{"compound": "Tl3HgBr5", "space_group": "P4/mmm", "method": "r2SCAN+rVV10", "density ρ [g/cm^3]": 7.30, "energy above the lowest-energy combination of other phases [meV atom⁻¹]": 28, "cohesive energy [eV atom⁻¹]": 2.50}
{"compound": "osbornite (titanium nitride)", "system": "-2.4% uniaxial strain along [110]", "method": "MEAM (force field)", "minimum optical phonon frequency ω_min at the Γ point (imaginary modes negative) [cm^-1]": 526.0}
{"compound": "PtGaAl", "space_group": "P4/mbm", "method": "r2SCAN", "density ρ [g/cm^3]": 9.53, "energy above the lowest-energy combination of other phases [meV atom⁻¹]": 210, "cohesive energy [eV atom⁻¹]": 4.64, "N(E_F) [per eV per atom]": 0.31}
{"compound": "hcp yttrium", "space_group": "P63/mmc, No. 194", "system": "at 4 GPa", "method": "PET-OMAD-S (machine-learned potential)", "arithmetic mean of the Voigt and Reuss shear moduli [GPa]": 22.30, "Young's modulus (Voigt–Reuss–Hill average) [GPa]": 57.75, "C11 [GPa]": 74.34, "C12 [GPa]": 29.37, "C13 [GPa]": 33.85, "C33 [GPa]": 80.15, "lab value": "Y (P63/mmc) at ambient pressure: shear modulus = 25 GPa (polycrystal, 298 K), Young's modulus = 66.3 GPa (derived from other measured elastic data), C13 = 21 GPa; Y (hcp, P63/mmc) at ambient pressure: C12 = 28.5 GPa (single crystal, 350 K); Y (hexagonal, P63/mmc) at ambient pressure: C11 = 77.9 GPa (single crystal, 298 K, adiabatic), C33 = 78.4 GPa (single crystal, 200 K)"}
{"compound": "Zr3GeO8", "space_group": "I-42m", "method": "r2SCAN", "highest piezoelectric coupling k² for thickness-longitudinal vibration [%]": 6.1, "maximum longitudinal piezoelectric strain coefficient [pC/N]": 31.6, "e_33,max [C/m²]": 1.96, "maximum e31,f [C/m²]": 3.98, "maximum longitudinal piezoelectric voltage coefficient [mV m/N]": 104.1, "largest ratio of the squared effective piezoelectric coefficient e31,f to the absolute permittivity [GPa]": 56.5}
{"compound": "Lu", "space_group": "P63/mmc", "method": "r2SCAN", "ρλ figure of merit for basal-plane transport [10⁻¹⁶ Ω m²]": 15.39, "ρλ along the c-axis [10⁻¹⁶ Ω m²]": 6.023}
{"compound": "hexagonal MoZr3N4", "space_group": "P-6m2, No. 187", "method": "r2SCAN", "calculated band gap [eV]": 0.00}
{"compound": "AlBP2", "space_group": "P3m1", "system": "on the lattice of GaBP2", "method": "PBEsol", "calculated minimum direct band gap [eV]": 1.182}
{"compound": "orthorhombic Cs2K3TlO4", "space_group": "Pmc21, No. 26", "system": "temperature: 300", "method": "Boltzmann equation in PET-MAD, on a structure that the potential relaxed and DFT didn't", "average fractional linewidth Γ/ω at T = 300 K from the phonon BTE with an ML potential [%]": 9.6}
{"compound": "BiSbSTe2", "system": "two-dimensional crystal, two layers, turned 180°, Te over S", "method": "PBE+D3(BJ)", "binding energy per unit area between the two layers [J m-2]": 0.409}
{"compound": "AlSb", "space_group": "F-43m", "method": "r2SCAN+rVV10", "heavier-carrier mean m* [mₑ]": 0.38}
{"compound": "rhombohedral Ga3Al2As5(11-20) surface", "space_group": "R3m, No. 160", "system": "8.1 Å film", "method": "PBE", "CBM depth below vacuum [eV]": 4.03}